BaMg4Au4 (space group P42/nmc) | r2SCAN meta-GGA | imaginary part of the interband dielectric function at 3 eV: 5.0 | imaginary part of the interband dielectric function at 5 eV: 3.7
Ba2PdPaO6 (space group P4/mmm) | r2SCAN meta-GGA | imaginary part of the interband dielectric function at 0.5 eV: 0.83 | imaginary part of the interband dielectric function at 0.75 eV: 4.1 | imaginary part of the interband dielectric function at 1 eV: 4.2 | imaginary part of the interband dielectric function at 1.25 eV: 3.5 | imaginary part of the interband dielectric function at 1.5 eV: 2.5 | imaginary part of the interband dielectric function at 2 eV: 0.85
CoPt2 (space group I4/mmm) | r2SCAN meta-GGA | imaginary part of the interband dielectric function at 3 eV: 14 | imaginary part of the interband dielectric function at 5 eV: 6.5
HfAs2 (space group Pnma) | r2SCAN meta-GGA | imaginary part of the interband dielectric function at 3 eV: 23 | imaginary part of the interband dielectric function at 5 eV: 16
Mg4NiRh (space group P4/mmm) | r2SCAN meta-GGA | imaginary part of the interband dielectric function at 3 eV: 13 | imaginary part of the interband dielectric function at 5 eV: 3.8
Mg5Rh2 (space group P63/mmc) | r2SCAN meta-GGA | imaginary part of the interband dielectric function at 3 eV: 11 | imaginary part of the interband dielectric function at 5 eV: 3.4
V5MoSb2 (space group P-4m2) | r2SCAN meta-GGA | imaginary part of the interband dielectric function at 3 eV: 21 | imaginary part of the interband dielectric function at 5 eV: 7.9
Au4Al (space group P213) | r2SCAN meta-GGA | imaginary part of the interband dielectric function at 0.5 eV: 126 | imaginary part of the interband dielectric function at 0.75 eV: 71 | imaginary part of the interband dielectric function at 1 eV: 62 | imaginary part of the interband dielectric function at 1.25 eV: 46 | imaginary part of the interband dielectric function at 1.5 eV: 38 | imaginary part of the interband dielectric function at 2 eV: 22
Sr3Pt7Ga2 (space group R-3m) | r2SCAN meta-GGA | imaginary part of the interband dielectric function at 0.5 eV: 57 | imaginary part of the interband dielectric function at 0.75 eV: 51 | imaginary part of the interband dielectric function at 1 eV: 43 | imaginary part of the interband dielectric function at 1.25 eV: 42 | imaginary part of the interband dielectric function at 1.5 eV: 27 | imaginary part of the interband dielectric function at 2 eV: 19
Y3Mg3Pd2Ga (space group P-62m) | r2SCAN meta-GGA | imaginary part of the interband dielectric function at 0.5 eV: 74 | imaginary part of the interband dielectric function at 0.75 eV: 44 | imaginary part of the interband dielectric function at 1 eV: 29 | imaginary part of the interband dielectric function at 1.25 eV: 28 | imaginary part of the interband dielectric function at 1.5 eV: 24 | imaginary part of the interband dielectric function at 2 eV: 20
Ni8Pt (space group I4/mmm) | r2SCAN meta-GGA | imaginary part of the interband dielectric function at 0.5 eV: 48 | imaginary part of the interband dielectric function at 0.75 eV: 30 | imaginary part of the interband dielectric function at 1 eV: 30 | imaginary part of the interband dielectric function at 1.25 eV: 36 | imaginary part of the interband dielectric function at 1.5 eV: 32 | imaginary part of the interband dielectric function at 2 eV: 22
Y2NiPt3Si4 (space group P-4m2) | r2SCAN meta-GGA | imaginary part of the interband dielectric function at 3 eV: 10 | imaginary part of the interband dielectric function at 5 eV: 8.0